- non-crystalline Ge–Si–Se (8 at.% Ge, 34 at.% Si and 58 at.% Se): r2SCAN with HSE06's shift (remark: a learned potential made the glass) real part of the refractive index at 1550 nm 2.377
- Ba-Mg-In compound BaMgIn<sub>3</sub> [I4mm]: r2SCAN meta-GGA magnitude of C<sub>Q</sub>(Mg) 3.88 MHz, position of the highest-frequency peak in the magnesium NQR spectrum 1.16 MHz
- RhSbS [P2<sub>1</sub>3]: DD-r2SCANH with spin-orbit coupling E<sub>g</sub>^dir − E<sub>g</sub> (DD-r2SCANH) 0.30 eV
- Mn-Pt compound Mn<sub>3</sub>Pt [Pm-3m], Re<sub>Mn</sub> center, 1 in every 24 substituted: MVS (remark: doubtful) density of states within about 0.4 eV of the Fermi energy 0.764 states/eV per atom, spin polarization ratio near the Fermi energy -19.31 %, largest atomic spin magnetic moment 3.592 μB
- Ba(BF<sub>4</sub>)<sub>2</sub> [C2/m], spin-restricted: r2SCAN meta-GGA ΔE<sub>f</sub> -3.5 eV/atom
- GeSiTe<sub>3</sub> [P-31m], (10-11) facet, outermost layer Te, subsurface Ge: r2SCAN+rVV10 electron work function 4.8 eV
- Ba<sub>4</sub>LaPd<sub>3</sub>O<sub>12</sub> (barium lanthanum palladium oxide) [C2/m]: r2SCAN meta-GGA Ba 5p orbital occupancy per atom 5.9, band center ε_5p − E<sub>F</sub> of occupied Ba states -11.09 eV, La 5d orbital occupancy per atom 1.4, band center ε_5d − E<sub>F</sub> of occupied La states -2.57 eV, La 4f orbital occupancy per atom 0.3, band center ε_4f − E<sub>F</sub> of occupied La states -1.45 eV
- Dy<sub>2</sub>ZnS<sub>4</sub> (dysprosium zinc sulfide) [Pnma], Ni<sub>Zn</sub> center, at the defect's most favorable μ limit: r2SCAN with HSE06 band edges formation energy at the VBM for charge state -2 5.25 eV
- cubic SnTe, (100) facet: r2SCAN+rVV10 surface ionization potential (IP) 4.2 eV
- P4/mmm TiAl(110) on P3121 Te(10-10): r2SCAN+rVV10 (remark: this method failed a lab check: work of separation) W<sub>sep</sub> 2.21 J m⁻²
- AgPd<sub>2</sub>F<sub>11</sub> (silver palladium fluoride) [Ibam]: r2SCAN+rVV10 electron effective mass along c 9.2 m0, m<sub>e</sub>* along b 13 m0, electron effective mass along a 20 m0
- W (110) in contact with zinc blende-type BN (110): r2SCAN+rVV10 equilibrium interface separation d<sub>eq</sub> 1.90 Å
- Y5Sc3Se8 [R-3m]: HSE06 hybrid DFT computed band gap 0.0 eV
- Mg<sub>2</sub>AgInSe<sub>4</sub> (magnesium silver indium selenide) [I-42m], +1.5% equibiaxial strain in (100): HSE06 hybrid DFT computed minimum vertical band gap 2.076 eV, total energy per atom referenced to zero strain 1.659 meV per atom, direction-averaged in-plane stress σ<sub>ip</sub> (positive for tension) 0.643 GPa
- DyNi₂Si₂ [I4/mmm]: r2SCAN meta-GGA maximum ρλ over the transport axes 11.7 ×10⁻¹⁶ Ω m²
- Sr2AgAl4Si3 [P-4m2]: r2SCAN meta-GGA reflectance (λ = 450 nm) 56 %, reflectance (λ = 550 nm) 54 %, reflectance (λ = 633 nm) 55 %, reflectance (λ = 650 nm) 56 %
- Ti<sub>5</sub>IrO<sub>12</sub> (titanium iridium oxide) [I4<sub>1</sub>md]: r2SCAN+U largest atomic magnetic moment 0.43 μB, J<sub>s</sub> 0.00 T, E(lowest non-FM order) − E(FM) -10 meV per magnetic atom
- PbFAt [P4/nmm], sheet, 2 layers: r2SCAN+rVV10 cleavage energy E<sub>cl</sub> 0.3 J m⁻²
- amorphous Ge45Sb17Se28Te10: r2SCAN+rVV10 (remark: a learned potential made the glass) density 5.25 g/cm³
- Li<sub>2</sub>NiBr<sub>4</sub> (lithium nickel bromide) [Cmmm]: HSE06 hybrid DFT computed minimum direct energy gap 3.74 eV
- Cr<sub>5</sub>Ge<sub>3</sub> (chromium germanide) [I4/mcm], (110) facet, outermost layer a half-occupied layer of Ge, subsurface Cr<sub>2</sub>Ge: r2SCAN meta-GGA magnetization integrated within the sphere around each topmost Cr atom 3.35 μB
- Sc3Co2Pd [P4/mmm]: r2SCAN meta-GGA Sc–Co nearest-neighbor distance 2.70 Å, Sc–Pd nearest-neighbor distance 2.84 Å
- VN<sub>2</sub>F<sub>4</sub> [P2/m]: r2SCAN+U+rVV10 hull distance 39 meV per atom, density 2.48 g/cm³
- HgHI [P1], 2D form, thickness 1 layer: HSE06+D3 cleavage energy E<sub>cl</sub> 0.1 J m⁻²
- Li<sub>3</sub>NbS<sub>3</sub>Te [R3m]: r2SCAN meta-GGA (remark: without LO-TO splitting) top zone-centre optical mode 477 cm⁻¹
- La-Al compound La<sub>3</sub>Al<sub>5</sub> [Cmcm]: r2SCAN meta-GGA volume-normalised absorption cross-section of a small spherical particle in water over 400–700 nm 17 μm²/μm³, volume-normalised absorption cross-section of a small spherical particle in water over 700–1350 nm 5.4 μm²/μm³
- MnAu8Ga2 [C2/m]: r2SCAN meta-GGA ⟨V<sub>Bader</sub>⟩(Mn) 11.1 Å^3, ⟨V<sub>Bader</sub>⟩(Au) 19.1 Å^3, ⟨V<sub>Bader</sub>⟩(Ga) 12.5 Å^3
- AgAlSe<sub>2</sub> (101) (I-42d) on top of LaOF (101) (P4/nmm), coincidence cell 2: r2SCAN+rVV10 W<sub>sep</sub> 0.731 J m⁻², shortest nearest-neighbor distance across the interface 1.72 Å, interfacial dipole 1.02 eV
- Zn<sub>5</sub>TeSe<sub>4</sub> [I-4m2]: r2SCAN meta-GGA (remark: signs depend on the cell's orientation) Pockels coefficient r<sub>51</sub> 2.67 pm/V, Pockels coefficient r<sub>13</sub> 2.64 pm/V
- Ba-Pt-Ag-Au compound Ba<sub>6</sub>Pt<sub>2</sub>AgAu [R3]: r2SCAN meta-GGA Ba 5p orbital occupancy per atom 6.0, band center ε_5p − E<sub>F</sub> of occupied Ba states -14.21 eV, Pt 5d orbital occupancy per atom 9.5, band center ε_5d − E<sub>F</sub> of occupied Pt states -2.83 eV, Ag 4d orbital occupancy per atom 9.9, band center ε_4d − E<sub>F</sub> of occupied Ag states -4.99 eV
- MgSbAsO<sub>6</sub> [P-31c], 600 K: r2SCAN meta-GGA v<sub>median</sub> of heat carriers along the axis of smallest κ 2.1 km s⁻¹, median phonon lifetime (heat-carrying modes, minimum-κ direction) 5.4 ps
- YSeI [Pmmn]: r2SCAN+rVV10 Y–Se nearest-neighbor distance 2.83 Å, Y–I nearest-neighbor distance 3.03 Å